crystal & space group & case & theory & surface ionization potential (IP) [eV] \\
\hline
La2O2(SO4) & C2/c & (20-1) surface, ending in 2 O over O, from the bulk band edges & r²SCAN & 6.56 \\
ordered W0.5Mo0.5SSe & No. 10 & isolated sheet, 2L & vdW-DF2 & 4.96 \\
Cs3(B12H12)Cl & R-3m & (11-20) surface, ending in half a plane of Cs over 2 H, from the bulk band edges & r²SCAN & 5.60 \\
Cs3TiS3 & Cmce & (100) surface & r²SCAN & 1.29 \\